When MnS2 in P21/m is calculated with vdW-DF3-opt2, the magnetic moment is 0.00 μB per atom.